Simulation summary

RbK2LaBr6 [No. 146], +0.5% (0001) biaxial strain | N12-SX | theoretical smallest direct gap 5.873 eV
RbMnTc2O8 [No. 147] | HSE06 | theoretical band gap 0.0 eV